Crystal & Space group & Method & Cell volume (hexagonal axes, Z = 3) [Å³] \\
\hline
NaSbSe$_2$ & R$\bar{3}$m, rhombohedral & r²SCAN & 310.1 \\